{"formula": "AgCdGaF6", "sg": "P-31c, no. 163", "xc": "r2SCAN with spin–orbit coupling", "r2SCAN gap with the coupling [eV]": 2.03}
{"formula": "Cs2Li2ThSe4", "sg": "C2/m", "xc": "r2SCAN with spin–orbit coupling", "r2SCAN gap with the coupling [eV]": 2.40}
{"formula": "C6H13N3O2S", "sg": "P-1", "xc": "r2SCAN with spin–orbit coupling", "r2SCAN gap with the coupling [eV]": 4.41}
{"formula": "Rb3(B12H12)Br", "sg": "R-3m", "xc": "r2SCAN with spin–orbit coupling", "r2SCAN gap with the coupling [eV]": 5.33}
{"formula": "OsO4", "sg": "I-42m, no. 121", "xc": "r2SCAN with spin–orbit coupling", "r2SCAN gap with the coupling [eV]": 3.50}
{"formula": "CuPO4", "sg": "Cc, no. 9", "xc": "r2SCAN with spin–orbit coupling", "r2SCAN gap with the coupling [eV]": 0.79}
{"formula": "ZnAlON", "sg": "Pca21, no. 29", "xc": "r2SCAN with spin–orbit coupling", "r2SCAN gap with the coupling [eV]": 2.74}
{"formula": "Rb2AgSnBr5", "sg": "Cmc21, no. 36", "xc": "r2SCAN with spin–orbit coupling", "r2SCAN gap with the coupling [eV]": 2.48}
{"formula": "Na4SrF6", "sg": "R-3c, no. 167", "xc": "r2SCAN with spin–orbit coupling", "r2SCAN gap with the coupling [eV]": 5.51}
{"formula": "SrSn2S3", "sg": "P21/c, no. 14", "xc": "r2SCAN with spin–orbit coupling", "r2SCAN gap with the coupling [eV]": 1.15}
{"formula": "Na4LaSc3Se8", "sg": "R-3m, no. 166", "xc": "r2SCAN with spin–orbit coupling", "r2SCAN gap with the coupling [eV]": 1.67}
{"formula": "C40H26Br2", "sg": "C2, no. 5", "xc": "r2SCAN with spin–orbit coupling", "r2SCAN gap with the coupling [eV]": 2.46}
{"formula": "ThI3Cl", "sg": "C2/m, no. 12", "xc": "r2SCAN with spin–orbit coupling", "r2SCAN gap with the coupling [eV]": 2.57}
{"formula": "NaTlCaF6", "sg": "P42nm, no. 102", "xc": "r2SCAN with spin–orbit coupling", "r2SCAN gap with the coupling [eV]": 4.37}
{"formula": "PbTiO3", "sg": "C2/c, no. 15", "xc": "r2SCAN with spin–orbit coupling", "r2SCAN gap with the coupling [eV]": 2.92}
{"formula": "K2Zn3Cl8", "sg": "C2/m, no. 12", "xc": "r2SCAN with spin–orbit coupling", "r2SCAN gap with the coupling [eV]": 4.85}
{"formula": "Ba6ThO8", "sg": "Fm-3m, no. 225", "xc": "r2SCAN with spin–orbit coupling", "r2SCAN gap with the coupling [eV]": 2.92}
{"formula": "Li2HfTiIr2Ge2", "sg": "P-4m2, no. 115", "xc": "r2SCAN with spin–orbit coupling", "r2SCAN gap with the coupling [eV]": 1.24}
{"formula": "TlCuZrSe2S", "sg": "Cmcm", "xc": "r2SCAN with spin–orbit coupling", "r2SCAN gap with the coupling [eV]": 0.65}
{"formula": "BaBiO(AsO4)", "sg": "P-1, no. 2", "xc": "r2SCAN with spin–orbit coupling", "r2SCAN gap with the coupling [eV]": 3.68}
{"formula": "BaIn2P2", "sg": "P63/mmc, no. 194", "xc": "r2SCAN with spin–orbit coupling", "r2SCAN gap with the coupling [eV]": 0.59}
{"formula": "C28H14F10N4", "sg": "P-1, no. 2", "xc": "r2SCAN with spin–orbit coupling", "r2SCAN gap with the coupling [eV]": 2.25}
{"formula": "Ag2CuAsO4", "sg": "P1, no. 1", "xc": "r2SCAN with spin–orbit coupling", "r2SCAN gap with the coupling [eV]": 0.30}
{"formula": "Cs2BaTa2O7", "sg": "I4/mmm, no. 139", "xc": "r2SCAN with spin–orbit coupling", "r2SCAN gap with the coupling [eV]": 2.57}
{"formula": "Mg7Si2O8(OH)6", "sg": "P63", "xc": "r2SCAN with spin–orbit coupling", "r2SCAN gap with the coupling [eV]": 5.66}